First-principles data

Within DFT-r2SCAN, Heusler HoCu₂In is found to have a density ρ of 9.58 g/cm^3, an energy above the convex hull of competing phases of 31 meV/atom and a Fermi-level density of states of 0.32 per eV per atom. Within DFT-r2SCAN, hexagonal potassium phosphide (space group P6₃/mmc) is found to have a density ρ of 1.76 g/cm^3, an energy above the convex hull of competing phases of -47 meV/atom and a cohesive energy of the solid of 1.84 eV per atom. Within DFT-PBEsol, monoclinic ordered W₀.₆Mo₀.₄Si₂ (space group C2/m) (+1% [001] uniaxial strain) is found to have a cell volume per atom of 13.4 Å^3/atom. Within r²SCAN+U, trigonal LiCrVF₆ (space group P312) is found to have a total magnetic moment per atom of 0.00 μ_B/atom. Within DFT-PBE, Gd4Ir7Si6 (space group Im-3m) is found to have a formation energy of -0.97 eV per atom. Within PET-OMAD-S (machine-learned potential), tetragonal YRu₂Si₂ (space group I4/mmm) is found to have a formation energy of -0.94 eV per atom. Janus SnSSe (space group P3m1) ((0001) in-plane biaxial strain of +2%) was studied in SevenNet-l3i5+D3(BJ) (machine-learned potential), where its lowest zone-center optical phonon frequency (negative if imaginary) equals 116.2 1/cm. cubic LuY₃ (space group Pm-3m) was studied in DFT-r2SCAN, where its density ρ equals 5.70 g/cm^3, its cohesive energy of the solid equals 4.08 eV per atom and its Fermi-level density of states equals 1.708 per eV per atom. Within DFT-r2SCAN, NaLi(N3)2 (space group C2/m) (no spin) is found to have a shear elastic modulus of 13 GPa and a Young's modulus of 35 GPa. Within DFT-r2SCAN, monoclinic lithium orthoplumbate (space group C2/c) is found to have a total magnetic moment per atom of 0.00 μ_B/atom. Within DFT-r2SCAN, rhombohedral scandium(III) oxide (space group R-3c) is found to have a largest principal value of the r2SCAN BTE lattice thermal conductivity tensor at 300 K of 15.54 W/(m·K), a MFP below which phonons contribute 50% of κ_lat at 300 K (r²SCAN, BTE) of 50.9 nm and a directionally averaged lattice thermal conductivity κ_l at 300 K for a monoisotopic composition (Peierls–Boltzmann equation, r2SCAN) of 15.53 W/(m·K). Within SCAN, rhombohedral cadmium hafnate (space group R3c) (constrained to the ZnHfO₃ lattice) is found to have a calculated lowest direct band-gap energy E_dir of 3.548 eV.